1. Mg5ZnO6 (P-6m2): PET-OMAD-S (machine-learned potential) cell volume 133.7 Å³, number of atoms in the cell 12, volume per atom 11.14 Å³
2. In6GaPAs6 (R3m): PET-OMAD-S (machine-learned potential) unit cell volume (hexagonal axes) 1137 Å³, number of formula units Z 3, volume per atom 27.08 Å³
3. CdBiO2Cl (Cmcm): DFT-LDA unit cell volume 337.8 Å³, number of atoms in the cell 20
4. WTiV2O8 (Cm): PET-OMat-S (machine-learned potential) cell volume V 308.3 Å³, number of formula units Z 2
5. AgGaO2 (Pna21): HSE06 hybrid DFT volume of the unit cell (16 atoms) 221.0 Å³
6. Ca2SSe (P-6m2): SevenNet-0 (machine-learned potential) unit cell volume 123.1 Å³, number of formula units Z 1
7. ZrNi2RuBe2 (Cmmm): r2SCAN meta-GGA cell volume V (12 atoms) 144.1 Å³
8. La2Mg3Ag (Pmm2): r2SCAN meta-GGA cell volume V (6 atoms) 162.3 Å³
9. Y2CdS4 thiospinel: DFT (PBEsol) conventional cell volume (56 atoms) 1380 Å³
10. AgHfPO5 (C2/c): DFT (PBEsol) unit cell volume 421.5 Å³, number of atoms in the cell 32
11. BaMgAg (I4/mmm): PET-OMAD-S (machine-learned potential) conventional cell volume (12 atoms) 359.6 Å³
12. 2H beta-GaSe: DFT-LDA conventional cell volume (Z = 4) 188.0 Å³, volume per atom 23.50 Å³